- Ca3CuN2O (space group P4/mmm), +2% uniaxial strain along [001]: HSE12s density of states within about 0.2 eV of the Fermi level 0.440 states/eV per atom, energy relative to the unstrained cell 3.729 meV/atom, uniaxial stress, positive in tension 3.885 GPa
- HfNiAl₅ (space group P4/mmm): HISS density of states within about 0.2 eV of the Fermi level 0.213 states/eV per atom
- TaRh (space group P2/m): DFT (r2SCAN) density of states within about 0.2 eV of the Fermi level 0.894 states/eV per atom
- V₄SiSb₂(101) surface (space group I4/mcm), 10.5 Å film: DFT (PBEsol) density of states within about 0.2 eV of the Fermi level 0.945 states/eV per atom
- Hf₂V₃Rh (space group R-3m): LAK density of states within about 0.2 eV of the Fermi level 0.461 states/eV per atom
- Y₂Cd₃Si₂ (space group C2/m): r2SCAN+rVV10 density of states within about 0.2 eV of the Fermi level 0.426 states/eV per atom
- YAu₂Ge₂ (space group I4/mmm), at 3 GPa: TM density of states within about 0.2 eV of the Fermi level 0.235 states/eV per atom
- ZrAgAl (space group Cmcm): WC density of states within about 0.2 eV of the Fermi level 0.467 states/eV per atom
- VNi3 (space group I4/mmm), on the lattice of TaNi3: DFT (r2SCAN) (remark: doubtful: the average over energy may be far from the value at the Fermi level itself, and can even change the other way) density of states within about 0.2 eV of the Fermi level 0.712 states/eV per atom
- Ni₄Pd₃In₃ (space group P2/m), on the lattice of Ni4Cu3In3: HISS (remark: doubtful: a control may not isolate what it is meant to, or may not be quite as described) density of states within about 0.2 eV of the Fermi level 0.323 states/eV per atom
- Y₃NiZn₂Al₃ (space group P-62m): DFT (PBEsol) density of states within about 0.2 eV of the Fermi level 0.685 states/eV per atom
- ReSeTe (space group P3m1), on the lattice of CrSeTe: vdW-DF-cx density of states within about 0.2 eV of the Fermi level 0.863 states/eV per atom, mean Fermi velocity 2.368 10⁵ m/s, spin polarisation near the Fermi level 71.11 %, largest spin moment on one atom 0.979 μB